| crystal | space group | case | theory | remark | lowest optical phonon frequency at Γ (imaginary shown as negative) [1/cm] |
|---|---|---|---|---|---|
| FeCuS | P4/nmm, no. 129 | - | DFT (PBEsol) | doubtful | 71.34 |
| wurtzite InAs | - | +0.8% uniaxial strain along [0001] | PET-MAD-S 1.6+D3(BJ) (machine-learned potential) | - | 48.21 |